Crystal  Symmetry  System  Functional  Remark  Result
YCu₂  P6/mmm, no. 191  -  r²SCAN  -  mean Bader basin volume (Y) 15.7 Å³; mean Bader basin volume (Cu) 19.4 Å³
Mg₂Rh₅B₂Sb  P4/mbm, no. 127  -  r²SCAN  -  unscreened plasma energy of free electrons 2.22 eV; least unscreened plasma energy over polarisations 2.16 eV; lowest plasmon 20.53 eV; sunlight absorbed by an opaque piece 47 %; daylight through a 10 nm film 25 %; width of hyperbolic range 0.00 eV
KScPuCl6  P-31c  -  r2SCAN+rVV10  -  calculated least direct gap 0.34 eV; calculated band gap with spin-orbit coupling 0.14 eV
olivine-type magnesium thioaluminate  -  magnesium antisite on the aluminum site (MgAl), 4a position (0, 0, 0), optimal growth conditions for forming this defect  r2SCAN with HSE06 band edges  further charges may be stable  formation energy with Fermi level at valence band top (charge 0) 1.09 eV; formation energy with Fermi level at valence band top (charge -1) 1.86 eV
Sc5Mg4  I4/mmm  -  r²SCAN  -  formation energy 0.01 eV/atom
Rb₂BiUTe₄  P2/m, no. 10  -  HSE06  -  calculated band gap 1.20 eV
Ti₅Te  P6̄2m, no. 189  -  r²SCAN  -  reflectance (450 nm) 57 %; reflectance (550 nm) 56 %; reflectance (633 nm) 62 %; reflectance (650 nm) 62 %
MgHg3S2Te2  R3m  -  optB88-vdW  -  lowest optical phonon at the zone centre (negative if imaginary) 14.65 cm⁻¹